According to r2SCAN + SOC, electrons in SrAu2SnSe4 (I222) (remark: The undoped crystal's own electrons and holes change the coefficient by 10 μV/K or more up to 10¹⁸ per cm³ at 900 K, and the second set's often at heavier doping and lower temperature too. Those values hang on the gap, and on giving electrons and holes the same relaxation time. r2SCAN usually makes a gap too narrow. HSE06 gives these bands a gap of 1.28 eV) has a Seebeck coefficient (1e+18 cm⁻³ doping, 300 K) of -411 uV/K, a Seebeck coefficient (1e+19 cm⁻³ doping, 300 K) of -227 uV/K, a Seebeck coefficient (1e+20 cm⁻³ doping, 300 K) of -106 uV/K and a Seebeck coefficient (1e+21 cm⁻³ doping, 300 K) of -63 uV/K.

According to r2SCAN + SOC, electrons in Ag2In2Te3Se (C2) (remark: The undoped crystal's own electrons and holes change the coefficient by 10 μV/K or more up to 10¹⁸ per cm³ at 900 K, and the second set's often at heavier doping and lower temperature too. Those values hang on the gap, and on giving electrons and holes the same relaxation time. r2SCAN usually makes a gap too narrow. HSE06 gives these bands a gap of 0.79 eV) has a Seebeck coefficient (1e+18 cm⁻³ doping, 300 K) of -156 uV/K and a Seebeck coefficient (1e+19 cm⁻³ doping, 300 K) of -52 uV/K.

At the DFT-HSE06 level, holes in TbSF (P4/nmm) shows a Seebeck coefficient (1e+18 cm⁻³ doping, 300 K) of 572 uV/K, a Seebeck coefficient (1e+19 cm⁻³ doping, 300 K) of 374 uV/K, a Seebeck coefficient (1e+20 cm⁻³ doping, 300 K) of 186 uV/K and a Seebeck coefficient (1e+21 cm⁻³ doping, 300 K) of 35 uV/K.

According to r2SCAN + SOC, p-type transport in BiRhO3 (Pnma) (remark: The undoped crystal's own electrons and holes change the coefficient by 10 μV/K or more up to 10¹⁹ per cm³ at 600 K and up to 10²⁰ at 900 K, and the second set's often at heavier doping and lower temperature too. Those values, of which some even have their sign reversed, hang on the gap, and on giving electrons and holes the same relaxation time. r2SCAN usually makes a gap too narrow. HSE06 gives these bands a gap of 1.65 eV) has a Seebeck coefficient (1e+18 cm⁻³ doping, 300 K) of 684 uV/K, a Seebeck coefficient (1e+19 cm⁻³ doping, 300 K) of 486 uV/K, a Seebeck coefficient (1e+20 cm⁻³ doping, 300 K) of 291 uV/K and a Seebeck coefficient (1e+21 cm⁻³ doping, 300 K) of 117 uV/K.

At the HSE06 + SOC level, n-type carriers in α-magnesium orthogermanate shows a Seebeck coefficient (1e+18 cm⁻³ doping, 300 K) of -373 uV/K, a Seebeck coefficient (1e+19 cm⁻³ doping, 300 K) of -185 uV/K and a Seebeck coefficient (1e+20 cm⁻³ doping, 300 K) of -55 uV/K.

At the HSE06 + SOC level, p-type transport in cubic lanthanum oxide shows a Seebeck coefficient (1e+18 cm⁻³ doping, 300 K) of 604 uV/K, a Seebeck coefficient (1e+19 cm⁻³ doping, 300 K) of 407 uV/K, a Seebeck coefficient (1e+20 cm⁻³ doping, 300 K) of 220 uV/K and a Seebeck coefficient (1e+21 cm⁻³ doping, 300 K) of 84 uV/K.

At the r2SCAN + SOC level, p-type transport in half-Heusler TmAuSn (remark: The undoped crystal's own electrons and holes change the coefficient by 10 μV/K or more up to 10²⁰ per cm³ at 300 K, up to 10²⁰ at 600 K and up to 10²⁰ at 900 K, and the second set's often at heavier doping and lower temperature too. Those values, of which some even have their sign reversed, hang on the overlap, and on giving electrons and holes the same relaxation time. r2SCAN can close a real gap. In the DFT code and without spin-orbit coupling, HSE06 gives these bands a gap of 0.19 eV) shows a Seebeck coefficient (1e+18 cm⁻³ doping, 300 K) of -35 uV/K, a Seebeck coefficient (1e+19 cm⁻³ doping, 300 K) of -25 uV/K, a Seebeck coefficient (1e+20 cm⁻³ doping, 300 K) of 54 uV/K and a Seebeck coefficient (1e+21 cm⁻³ doping, 300 K) of 23 uV/K.

At the r2SCAN + SOC level, n-type carriers in Ba3YB9O18 (P63/m) shows a Seebeck coefficient (1e+18 cm⁻³ doping, 300 K) of -416 uV/K and a Seebeck coefficient (1e+19 cm⁻³ doping, 300 K) of -223 uV/K.

At the HSE06 + SOC level, p-type transport in Zn2InSbO6 (R3) shows a Seebeck coefficient (1e+18 cm⁻³ doping, 300 K) of 789 uV/K, a Seebeck coefficient (1e+19 cm⁻³ doping, 300 K) of 590 uV/K, a Seebeck coefficient (1e+20 cm⁻³ doping, 300 K) of 393 uV/K and a Seebeck coefficient (1e+21 cm⁻³ doping, 300 K) of 200 uV/K.

At the HSE06 + SOC level, holes in Sr2ZnS3 (Pnma) shows a Seebeck coefficient (1e+18 cm⁻³ doping, 300 K) of 557 uV/K, a Seebeck coefficient (1e+19 cm⁻³ doping, 300 K) of 362 uV/K and a Seebeck coefficient (1e+20 cm⁻³ doping, 300 K) of 192 uV/K.

According to HSE06 + SOC, n-type carriers in ScSbSe3 (R3m) has a Seebeck coefficient (1e+18 cm⁻³ doping, 300 K) of -415 uV/K, a Seebeck coefficient (1e+19 cm⁻³ doping, 300 K) of -221 uV/K, a Seebeck coefficient (1e+20 cm⁻³ doping, 300 K) of -81 uV/K and a Seebeck coefficient (1e+21 cm⁻³ doping, 300 K) of -52 uV/K.

According to HSE06 + SOC, p-type transport in Zn(AsF6)2 (zinc hexafluoroarsenate) (P-1) (remark: The holes are so heavy that they may hop rather than move in bands, which the calculation assumes) has a Seebeck coefficient (1e+18 cm⁻³ doping, 300 K) of 804 uV/K, a Seebeck coefficient (1e+19 cm⁻³ doping, 300 K) of 606 uV/K, a Seebeck coefficient (1e+20 cm⁻³ doping, 300 K) of 407 uV/K and a Seebeck coefficient (1e+21 cm⁻³ doping, 300 K) of 209 uV/K.